Calculated properties

Calculations on MgHg<sub>2</sub>ZnTe<sub>4</sub> in No. 156 with GGA-PBEsol yield a volume of the unit cell of 260.4 Å³, a number of formula units Z of 1 and a volume per atom of 32.55 Å³.
Calculations on Cu3Au-type ZrPt<sub>3</sub> with r²SCAN-L yield a volume of the unit cell (4 atoms) of 66.36 Å³.
Calculations on LiLa<sub>2</sub>AuO<sub>2</sub>Te<sub>2</sub> in No. 115 with vdW-DF2 yield a volume of the unit cell (Z = 1) of 192.1 Å³.
With r²SCAN, we obtain for SrCaAl<sub>2</sub> in No. 63 a volume of the unit cell of 557.0 Å³ and a number of formula units Z of 4.
Calculations on Sr<sub>2</sub>TiSnO<sub>6</sub> in No. 123 with PET-OMAD-S (machine-learned potential) yield a volume of the unit cell (10 atoms) of 125.9 Å³.
Calculations on B2 YAu in No. 221 with vdW-DF3-opt2 yield a volume of the unit cell (2 atoms) of 45.54 Å³.
With r²SCAN+rVV10, we obtain for MnN<sub>2</sub>S<sub>2</sub> in No. 164 a volume of the unit cell (Z = 1) of 93.60 Å³.
Calculations on YNiAl in P-62m with GGA-PBE yield a volume of the unit cell (Z = 3) of 164.4 Å³.
With SevenNet-0+D3(BJ) (machine-learned potential), we obtain for SnPbHf<sub>2</sub>O<sub>6</sub> in No. 38 a volume of the unit cell (Z = 2) of 285.1 Å³ and a volume per atom of 14.26 Å³.
With LDA, we obtain for LiC in Immm a volume of the unit cell of 87.40 Å³, a number of atoms in the cell of 8 and a volume per atom of 10.92 Å³.
With r²SCAN, we obtain for GeSi4C4Sn in P3m1 a volume of the unit cell of 131.6 Å³ and a number of formula units Z of 1.
Calculations on Ra<sub>2</sub>ScUO<sub>6</sub> in No. 225 with r²SCAN+U yield a volume of the unit cell of 635.2 Å³, a number of atoms in the cell of 40 and a volume per atom of 15.88 Å³.
With r²SCAN, we obtain for Nb<sub>12</sub>CrGa<sub>5</sub>C<sub>6</sub> in No. 189 a volume of the unit cell (Z = 1) of 348.5 Å³.
With r²SCAN, we obtain for Ca<sub>3</sub>RuO<sub>6</sub> in No. 148 a volume of the unit cell (hexagonal axes) of 819.0 Å³ and a number of formula units Z of 6.
Calculations on Ca<sub>2</sub>La<sub>2</sub>Ir<sub>3</sub>RuSn<sub>4</sub> in No. 42 with r²SCAN+rVV10+SOC yield a volume of the unit cell (Z = 4) of 1145 Å³ and a volume per atom of 23.85 Å³.
With HSE06, we obtain for Pb3SeTe2 in Immm a volume of the unit cell (Z = 2) of 394.2 Å³.
With GGA-PBEsol, we obtain for Li<sub>6</sub>S<sub>2</sub>HI in No. 5 a volume of the unit cell of 361.0 Å³ and a number of atoms in the cell of 20.
With r²SCAN+rVV10, we obtain for Y<sub>3</sub>P<sub>2</sub>Te in No. 194 a volume of the unit cell of 296.0 Å³ and a number of formula units Z of 2.
With r²SCANh, we obtain for RbLiLu<sub>2</sub>O<sub>4</sub> in No. 38 a volume of the unit cell of 247.2 Å³ and a number of atoms in the cell of 16.
Calculations on CaYC4 in Cmmm with HISS yield a volume of the unit cell of 173.8 Å³ and a number of atoms in the cell of 12.
Calculations on NaHfZrN<sub>3</sub> in No. 12 with GGA-PBEsol yield a volume of the unit cell of 301.9 Å³, a number of formula units Z of 4 and a volume per atom of 12.58 Å³.
Calculations on TlMnVCl<sub>6</sub> in No. 5 with r²SCAN+U+rVV10 yield a volume of the unit cell (18 atoms) of 488.3 Å³.
Calculations on NaNiPO4·H2O in Pmn21 with r²SCAN+U+rVV10 yield a volume of the unit cell of 193.6 Å³, a number of atoms in the cell of 20 and a volume per atom of 9.680 Å³.
With HSE06, we obtain for Ir<sub>7</sub>Ga in No. 225 a volume of the unit cell (Z = 4) of 447.5 Å³.